Calculated properties

tetragonal KBrCl4 (I4/mcm, #140) was studied in r2SCAN+rVV10, where its cell volume equals 691.7 Å³ and its number of atoms in the cell equals 24.
Within r2SCAN+D4, monoclinic S6O (P21, #4) is found to have a cell volume (14 atoms) of 318.2 Å³.
Within r2SCAN+rVV10, Tl3BSe3 (P21/m) is found to have a cell volume of 379.8 Å³ and a number of atoms in the cell of 14.
rhombohedral S (R-3m, #166) was studied in rVV10, where its cell volume (hexagonal axes, 6 atoms) equals 133.7 Å³.
cubic Ag3As (Pm-3m, #221) was studied in r2SCAN+SOC, where its cell volume equals 121.2 Å³ and its number of formula units Z equals 1.
α-MoGe2 was studied in PBE, where its cell volume equals 192.0 Å³, its number of atoms in the cell equals 12 and its volume per atom equals 16.00 Å³.
Within r2SCAN, rock-salt ZnS (Fm-3m, #225) is found to have a cell volume (8 atoms) of 129.8 Å³.
Hf2RuPd (Fm-3m) was studied in optB88-vdW, where its cell volume equals 282.7 Å³, its number of atoms in the cell equals 16 and its volume per atom equals 17.67 Å³.
Within r2SCAN+rVV10, CaSnO3 (Pnma) is found to have a cell volume (Z = 4) of 245.4 Å³.
simple cubic Sn was studied in SevenNet-l3i5 (machine-learned potential), where its cell volume (1 atom) equals 29.53 Å³.
Within MS0, tetragonal Cd3Pt2Au (P4/mmm, #123) is found to have a cell volume of 103.0 Å³, a number of formula units Z of 1 and a volume per atom of 17.17 Å³.
Within r2SCAN+SOC, Ti2AgB2 (Cmmm) is found to have a cell volume of 118.8 Å³ and a number of formula units Z of 2.
hexagonal B8Se12S3I6 (P63/m, #176) was studied in r2SCAN+rVV10, where its cell volume equals 1673 Å³ and its number of atoms in the cell equals 58.
Within PBEsol, orthorhombic LiInS2 is found to have a cell volume (Z = 4) of 359.5 Å³ and a volume per atom of 22.47 Å³.
AlSn2F7 (C2/m) was studied in r2SCAN, where its cell volume equals 311.4 Å³ and its number of formula units Z equals 2.
monoclinic Tl2BiF5 (P21/m, #11) was studied in r2SCAN, where its cell volume equals 300.6 Å³ and its number of formula units Z equals 2.